Calculated properties

Crystal, Space group, Theory, Remark, Result
Sb2MnFeO6, R3, PBEsol, not the ground state, unit cell volume (hexagonal axes) 356.8 Å³; number of atoms in the cell 30
1T-PdSe2, P-3m1, AM05, -, cell volume V (Z = 1) 59.38 Å³